Ca3Sb4Sr2 [P2_1/c], negative charge carriers (e⁻)
functional: r²SCAN with spin–orbit coupling
remark: The undoped crystal's own electrons and holes change the coefficient by 10 μV/K or more up to 10¹⁸ per cm³ at 300 K, up to 10²⁰ at 600 K and up to 10²⁰ at 900 K, and the second set's often at heavier doping and lower temperature too. Those values hang on the gap, and on giving electrons and holes the same relaxation time. r2SCAN usually makes a gap too narrow. HSE06 gives these bands a gap of 0.52 eV
peak τ-scaled power factor σS²/τ at 300 K: 44 ×10¹⁰ W/(m K² s)
peak τ-scaled power factor σS²/τ at 600 K: 60 ×10¹⁰ W/(m K² s)
peak τ-scaled power factor σS²/τ at 900 K: 63 ×10¹⁰ W/(m K² s)

BiO8P2Y [I-4m2], Cl_O, 8i site at (0.32, 0, 0.1)
functional: r²SCAN with HSE06 band edges
(−/+) defect level above the top of the valence band: 3.79 eV
(−/+) defect level below the bottom of the conduction band: 2.46 eV